CoMnCr4S8 (space group F-43m) was studied in r2SCAN meta-GGA, where its elastic constant C11 equals 134 GPa, its elastic constant C12 equals 68.9 GPa and its elastic constant C44 equals 48.6 GPa.
The N–vacancy pair moving on the O sublattice in zircon-type HfSiO4 (singly positive) was studied in HSE06 hybrid DFT (remark: In r2SCAN a form with the empty site further from the guest, or the host further rearranged, lies up to 0.4 eV below the lowest compact form), where its [1 0 0] migration barrier equals 2.19 eV and its highest saddle-point energy for solute jumps equals 2.12 eV.
cubic Tl3TaS4 (space group I-43m) was studied in r2SCAN+rVV10 and r2SCAN, where its elastic constant C11 equals 58.3 GPa, its elastic constant C12 equals 12.5 GPa and its elastic constant C44 equals 2.2 GPa.
Within r2SCAN+rVV10, MoO3(100) [Pnma]/GeSe(001) [Pnma] is found to have an ideal work of separation (W_sep) of 0.34 J/m^2, a d_min (film–substrate) of 2.81 Å and an interface dipole (ID) of 1.99 eV.